DFT results

According to DFT (PBEsol), rhombohedral NaPt$_{2}$S$_{3}$ in R-3m, #166 has a unit-cell volume (hexagonal axes, Z = 6) of 731.3 Å³. At the PET-OMat-S (machine-learned potential) level, tetragonal Cd$_{4}$SSe$_{2}$Te in I-42m, #121 shows a unit-cell volume of 486.1 Å³ and a number of atoms in the cell of 16. According to hybrid DFT (HSE06), CsCN in R3m has a unit-cell volume (hexagonal axes) of 235.6 Å³, a number of formula units Z of 3 and a volume per atom of 26.17 Å³. According to r2SCAN+U+rVV10, trigonal Cr$_{3}$SBr$_{7}$ in P3m1, #156 has a unit-cell volume (11 atoms) of 273.5 Å³ and a volume per atom of 24.86 Å³. At the MS-PBEl level, monoclinic La$_{6}$Te$_{4}$SO in C2/m, #12 shows a unit-cell volume (Z = 2) of 700.1 Å³. At the MACE-MPA-0 (machine-learned potential) level, monoclinic Zr$_{2}$TiWSi$_{4}$ in Pm, #6 shows a unit-cell volume (8 atoms) of 127.7 Å³. According to MS2, rocksalt BaSe has a unit-cell volume of 290.5 Å³, a number of atoms in the cell of 8 and a volume per atom of 36.32 Å³. According to PET-OMAD-S (machine-learned potential), trigonal Hf$_{3}$ZrAl$_{2}$ in P-3m1, #164 has a unit-cell volume (6 atoms) of 117.2 Å³. According to r2SCAN+rVV10, tetragonal Fr$_{5}$AgO$_{2}$Se in P4/mmm, #123 has a unit-cell volume of 350.3 Å³, a number of atoms in the cell of 9 and a volume per atom of 38.92 Å³. According to optB86b-vdW, SnBrCl in P63mc has a unit-cell volume of 175.1 Å³ and a number of formula units Z of 2. According to DFT (PBEsol), Ta3Nb2CN4 in P3m1 has a unit-cell volume (10 atoms) of 107.7 Å³. According to LAK, orthorhombic LaInO$_{3}$ has a unit-cell volume of 290.2 Å³ and a number of formula units Z of 4. According to DFT (r2SCAN), tetragonal VFePd$_{2}$ in P4/mmm, #123 has a unit-cell volume (4 atoms) of 56.08 Å³. According to SevenNet-l3i5 (machine-learned potential), Cs2SnGeI6 in P4/m has a unit-cell volume of 461.1 Å³ and a number of atoms in the cell of 10. At the r2SCAN+rVV10 level, orthorhombic TiRu$_{2}$O$_{7}$ in Pnna, #52 shows a unit-cell volume of 418.8 Å³ and a number of atoms in the cell of 40. According to DFT (PBE), tetragonal Ca$_{3}$Cu$_{2}$O$_{4}$Br$_{2}$ in I4/mmm, #139 has a unit-cell volume of 389.2 Å³ and a number of atoms in the cell of 22. At the optB88-vdW level, rhombohedral NiPbBr$_{6}$ in R-3, #148 shows a unit-cell volume (hexagonal axes, Z = 3) of 692.4 Å³. According to sX-LDA, tetragonal Cs$_{2}$AlF$_{5}$ in P4/mmm, #123 has a unit-cell volume of 151.9 Å³ and a number of formula units Z of 1. At the SevenNet-l3i5 (machine-learned potential) level, orthorhombic Mn$_{3}$AuZn$_{4}$ in Cmmm, #65 shows a unit-cell volume of 232.9 Å³ and a number of atoms in the cell of 16. According to DFT (r2SCAN), Ti2Hg2N in R-3m has a unit-cell volume (hexagonal axes, 45 atoms) of 728.6 Å³ and a volume per atom of 16.19 Å³. According to DFT (r2SCAN), NdZn2Si2 in I4/mmm has a unit-cell volume of 180.5 Å³ and a number of atoms in the cell of 10. At the hybrid DFT (HSE06) level, PbMg4Te3Se2 in C2/m shows a unit-cell volume (Z = 2) of 509.4 Å³. At the DFT (PBEsol) level, orthorhombic PtMoO$_{4}$ in P2$_{1}$2$_{1}$2, #18 shows a unit-cell volume of 131.7 Å³ and a number of atoms in the cell of 12. According to PET-OMat-S (machine-learned potential), monoclinic AgAu$_{3}$Br$_{3}$I in Cm, #8 has a unit-cell volume (Z = 2) of 626.2 Å³. At the N12 level, orthorhombic HgCu$_{2}$Bi in Pmmn, #59 shows a unit-cell volume (8 atoms) of 157.5 Å³. According to PET-MAD-S 1.6 (machine-learned potential), monoclinic SnGe in P2/c, #13 has a unit-cell volume (4 atoms) of 93.26 Å³. According to DFT (r2SCAN), rhombohedral Ti$_{2}$GaN in R3m, #160 has a unit-cell volume (hexagonal axes) of 154.9 Å³, a number of atoms in the cell of 12 and a volume per atom of 12.91 Å³. At the DFT (r2SCAN) level, cubic Sc$_{4}$Au$_{4}$Sn$_{3}$Ge in P-43m, #215 shows a unit-cell volume (12 atoms) of 263.3 Å³ and a volume per atom of 21.94 Å³. At the DFT (LDA) level, CsKMg2P2 in P4mm shows a unit-cell volume of 152.8 Å³ and a number of formula units Z of 1. According to DFT (PBE), rhombohedral GeAs$_{2}$Te$_{4}$ in R-3m, #166 has a unit-cell volume (hexagonal axes, 21 atoms) of 610.3 Å³. At the TM level, cubic MgY$_{3}$N in Pm-3m, #221 shows a unit-cell volume (Z = 1) of 114.7 Å³. At the DFT (r2SCAN) level, SnGe7P16 in Pm shows a unit-cell volume (24 atoms) of 554.9 Å³.